DFT results

Task: estimate the r²SCAN result for TlVTeO6 (space group P312).
Answer: shear modulus μ 23.7 GPa, Young's modulus of elasticity 62.6 GPa, Poisson's coefficient ν 0.32, calculated density 5.71 g cm⁻³, K 41.1 GPa and universal anisotropy factor AU 3.3

Task: estimate the PBEsol result for Y2Ni4AlSi3 (space group P-4m2).
Answer: shear modulus μ 69 GPa and Young's modulus of elasticity 178 GPa

Task: estimate the r²SCAN result for BaRuF5 (space group P212121).
Answer: shear modulus μ 19 GPa and Young's modulus of elasticity 50 GPa

Q: What does r²SCAN give for Pt4InP (space group #123)?
A: The shear modulus μ is 50.3 GPa, the Young's modulus of elasticity is 138 GPa, the Poisson's coefficient ν is 0.37, the calculated density is 14.7 g cm⁻³, the K is 177 GPa and the universal anisotropy factor AU is 3.2.

Task: estimate the r²SCAN result for LaCr4Al8 (space group #139).
Answer: shear modulus μ 81.5 GPa, Young's modulus of elasticity 189 GPa, Poisson's coefficient ν 0.16, calculated density 4.27 g cm⁻³, K 92.5 GPa and universal anisotropy factor AU 0.10

Task: estimate the r2SCAN+rVV10 result for La4SnTe3 (space group #139).
Answer: shear modulus μ 31 GPa and Young's modulus of elasticity 78 GPa

Task: estimate the r2SCAN+U result for BaCoP2O7 (space group #2).
Answer: shear modulus μ 32.5 GPa, Young's modulus of elasticity 82.8 GPa, Poisson's coefficient ν 0.27, calculated density 4.26 g cm⁻³, K 54.2 GPa and universal anisotropy factor AU 1.3

Task: estimate the r²SCAN result for C36 Laves phase TiCr2.
Answer: shear modulus μ 76.8 GPa, Young's modulus of elasticity 206 GPa, Poisson's coefficient ν 0.34, calculated density 6.35 g cm⁻³, K 212 GPa and universal anisotropy factor AU 0.08
Measurements on TiCr2 (C14, P63/mmc) find a bulk modulus of 159 GPa.